Within DFT-r2SCAN, NaPu2F7 (R-3m) is found to have a calculated band gap of 1.22 eV.
VSn2S3Se3 (R3) ((0001) biaxial strain, ε = +2.4%) was studied in HSE06+D3(BJ), where its calculated band gap equals 0.00 eV.
spinel CdIn2O4 (r2SCAN-optimized structure) was studied in G0W0@HSE06, where its calculated band gap equals 3.26 eV.
Er2Si2O7 (P21/c) was studied in DFT-HSE06 (remark: 4f levels left out), where its calculated band gap equals 6.73 eV.